Al2PAs (space group P3m1) / DFT (LDA) / conventional cell volume: 254.2 Å³ / number of formula units Z: 3
TaMo3S8 (space group P-6m2) / PBE+D3(BJ) / conventional cell volume: 212.0 Å³ / number of formula units Z: 1
Bi2Sb2SeTe5 (space group C2/m) / SevenNet-0+D3(BJ) (machine-learned potential) / conventional cell volume: 633.0 Å³ / number of atoms in the cell: 20
Ba2Ir2CuRhB4 (space group C222) / DFT-PBEsol / conventional cell volume: 335.1 Å³ / number of atoms in the cell: 20
YRu2 (space group P63/mmc) / PET-OMat-S (machine-learned potential) / conventional cell volume: 214.1 Å³ / number of atoms in the cell: 12
RbLiSe (space group P4/nmm) / DFT-PBEsol / conventional cell volume (Z = 2): 154.7 Å³
NpRu2Si2 (space group I4/mmm) / DFT (LDA) / conventional cell volume: 157.5 Å³ / number of formula units Z: 2
KLa2FeO6 (space group R-3) / optPBE-vdW / conventional cell volume (hexagonal axes): 438.1 Å³ / number of atoms in the cell: 30
Zr8AgAl2Pb4N4 (space group Pm) / DFT-PBEsol / conventional cell volume (Z = 1): 357.0 Å³
NaCu2InI6 (space group C2) / r2SCAN+rVV10 / conventional cell volume (20 atoms): 657.6 Å³
BaSrO2 (space group R-3m) / r2SCAN+rVV10 / conventional cell volume (hexagonal axes): 227.0 Å³ / number of formula units Z: 3
MnSi2 (space group P6422) / DFT-PBEsol / conventional cell volume: 103.2 Å³ / number of formula units Z: 3 / volume per atom: 11.46 Å³
BaSrTi2O6 (space group Fm-3m) / SevenNet-0 (machine-learned potential) / conventional cell volume (40 atoms): 508.5 Å³
ordered WSi0.5Ge0.5 (space group C2/m) / DFT-PBEsol (remark: doubtful: it relaxed to a cell whose proportions differ from the given one's by over 8%) / conventional cell volume: 118.7 Å³ / number of atoms in the cell: 8
Zr2Re3Os (space group P63/mmc) / DFT-PBE / conventional cell volume (Z = 2): 208.6 Å³
RbY2SbS5 (space group P21/c) / r2SCAN+rVV10 / conventional cell volume (Z = 4): 949.3 Å³ / volume per atom: 26.37 Å³
Ca5Au2O8 (space group I4/mmm) / DFT-PBEsol / conventional cell volume: 387.1 Å³ / number of atoms in the cell: 30 / volume per atom: 12.90 Å³
Cs2NaLiHfO4 (space group P-1) / DFT-HSE06 / conventional cell volume: 365.8 Å³ / number of formula units Z: 2 / volume per atom: 20.32 Å³
MgGa2Te2Se2 (space group C2) / r2SCAN+rVV10 / conventional cell volume (14 atoms): 399.1 Å³
ScCo4Be8 (space group I4/mmm) / DFT-r2SCAN / conventional cell volume: 248.6 Å³ / number of formula units Z: 2
Li4SrGe2O7 (space group Cc) / DFT-r2SCAN / conventional cell volume (56 atoms): 645.1 Å³ / volume per atom: 11.52 Å³
BeZnSTe (space group R3m) / PET-OMAD-S (machine-learned potential) / conventional cell volume (hexagonal axes): 250.9 Å³ / number of formula units Z: 3 / volume per atom: 20.91 Å³
NiAs-type AlP / DFT-HSE06 / conventional cell volume (4 atoms): 63.58 Å³
Na2BePbP2 (space group P3m1) / N12 / conventional cell volume: 127.8 Å³ / number of atoms in the cell: 6 / volume per atom: 21.30 Å³